Simulation summary

Compound; Space group; System; Functional; Remark; Result; observed
LaCO; C2/m; free holes; r²SCAN + spin-orbit coupling; -; "Seebeck coefficient α for a doping density of 1e+18/cm³ at 600 K 749 μV/K; Seebeck coefficient α for a doping density of 1e+19/cm³ at 600 K 551 μV/K; Seebeck coefficient α for a doping density of 1e+20/cm³ at 600 K 354 μV/K; Seebeck coefficient α for a doping density of 1e+21/cm³ at 600 K 166 μV/K"; -
Nd2Ta2O7Cl2; C2/m; at 300 K; r2SCAN; -; "a-axis phonon thermal conductivity κph 4.4 W m⁻¹ K⁻¹; κ_lat (b axis) 11 W m⁻¹ K⁻¹; lattice thermal conductivity along [001] 4.4 W m⁻¹ K⁻¹"; -
Sr4PBiO; I4mm; -; MGGAC; -; electron effective mass m* 0.30 m_e; -
Ta2NbTi3C3; P3m1; -; PET-OMat-S (machine-learned potential); -; volume per atom 13.6 Å³ per atom; -
VMnRh2; P4/mmm; -; r2SCAN; -; "plasma frequency 5.23 eV; root-mean-square Fermi velocity 3.64 ×10⁵ m/s; ρ0λ product 7.33 ×10⁻¹⁶ Ω m²; lowest free-carrier plasma energy 4.87 eV; largest principal plasma frequency 5.89 eV; product of bulk resistivity and mean free path (ρ0λ) along the optimal axis 6.03 ×10⁻¹⁶ Ω m²"; -
InGa3As4; R3m; -; PBEsol; -; formation enthalpy -0.26 eV per atom; -
K2SrNpF8; Pmmm; -; r2SCAN; -; μ_Np 2.60 μ_B; -
Cs2PbHgCl6; P4/mmm; P4/mmm order with 67% unlike pairs; r²SCAN0; doubtful: it includes the strain energy of another functional's geometry; ΔE relative to the Fm-3m configuration 20.21 meV/atom; -
Hf3TiFe4; P4/mmm; -; r2SCAN; -; density of electronic states at εF 0.23 per eV per atom; -
CoSn; P6/mmm; -; r2SCAN; -; net magnetization 0.00 μ_B/atom; -
Ta2Ag9Ni; P4/mmm; on the lattice of Ta2Pt9Ni; PBEsol; doubtful; net magnetization 0.15 μ_B/atom; -
YNiGa6; P4/mmm; -; r2SCAN; metallic, and in good metals electrons carry most of the heat; "K/G 2.55; longitudinal sound velocity vL 4.56 km/s; shear sound velocity 2.31 km/s; Debye sound velocity vD 2.59 km/s; Debye temperature (ΘD) 299 K; lower limit of lattice thermal conductivity 0.77 W m⁻¹ K⁻¹"; -
KH3PO3F; P2_1/c; -; r2SCAN; -; "distance between the nearest hydrogen and oxygen atoms 1.01 angstrom; distance between the nearest hydrogen and fluorine atoms 1.03 angstrom; distance between the nearest hydrogen and phosphorus atoms 1.40 angstrom; distance between the nearest phosphorus and oxygen atoms 1.51 angstrom; distance between the nearest potassium and fluorine atoms 2.63 angstrom"; -
YAu2Sn2; P4/nmm; -; PET-OMat-S (machine-learned potential); -; volume per atom 24.2 Å³ per atom; -
KNa2SnF8; P2/m; -; r2SCAN; -; "E_above_hull 21 meV/atom; cohesion energy 3.81 eV per atom; calculated density 3.15 g/cc; formation energy with SOC -2.700 eV per atom"; -
LaCuTa2O7Cl; P4/mmm; -; r2SCAN; -; "D(E) averaged from about 0.4 eV below to about 0.4 eV above EF 0.050 states/eV per atom; spin polarization near EF -70.29 %; largest atomic spin magnetic moment 0.670 μ_B"; LaCuTa2O7Cl (phase not stated): ordered moment 0.69 μB (for Cu, neutron diffraction)